Within DFT-r2SCAN, Na$_{2}$Ca$_{3}$PaS$_{6}$ (space group C2/m) is found to have a local magnetic moment on Pa of 0.94 Bohr magnetons. Within DFT-r2SCAN, NiPt$_{12}$Cu$_{6}$ (space group R$\bar{3}$) is found to have a local magnetic moment on Ni of 0.84 Bohr magnetons.